{"compound": "Ba2CoO3", "space_group": "Immm", "method": "r²SCAN", "unit-cell volume (Z = 2) [Å³]": 201.8}
{"compound": "ZrZnGaAl", "space_group": "Pmmm, orthorhombic", "method": "r²SCAN", "unit-cell volume [Å³]": 66.24, "number of formula units Z": 1}
{"compound": "Ba₂AgSb", "space_group": "Fm3̄m, cubic", "method": "GGA-PBE", "unit-cell volume [Å³]": 586.7, "number of atoms in the cell": 16, "volume per atom [Å³]": 36.67}
{"compound": "ScZr₂In", "space_group": "P4/mmm, tetragonal", "method": "r2SCAN+rVV10", "unit-cell volume (4 atoms) [Å³]": 88.80}
{"compound": "CsLi₂BN₂", "space_group": "I4/mmm, tetragonal", "method": "GGA-PBEsol", "unit-cell volume [Å³]": 159.8, "number of atoms in the cell": 12}
{"compound": "Ti₅TaAu₂", "space_group": "P4̄m2, tetragonal", "method": "PET-OMat-S (machine-learned potential)", "unit-cell volume [Å³]": 135.0, "number of atoms in the cell": 8}
{"compound": "rock-salt titanium carbide", "method": "DFT-LDA", "unit-cell volume (Z = 4) [Å³]": 77.58}
{"compound": "coesite (silica)", "method": "GGA-PBE", "unit-cell volume [Å³]": 562.3, "number of atoms in the cell": 48, "volume per atom [Å³]": 11.71}